DFT results

| compound | symmetry | system | theory | vibrational entropy at 100 K by SCPH in a learned potential [J/(mol K)] | temperature from which it is stable by SCPH in a learned potential [K] |
|---|---|---|---|---|---|
| CsCd2 | P4/nmm | temperature: 100 | PET-OMat, anharmonic (SCPH), on a structure that the potential relaxed and DFT didn't | 106.8 | 0.0 |
| RbCd₂ | P6₃/mmc | temperature: 100 | PET-OMat, anharmonic (SCPH), on a structure that the potential relaxed and DFT didn't | 98.7 | 0.0 |